Computed values

Compound & Space group & Method & Density of states at the Fermi energy including spin-orbit interaction [per eV per atom] \\
\hline
IrGe$_{4}$ & P3$_{1}$21 & r2SCAN meta-GGA & 0.22 \\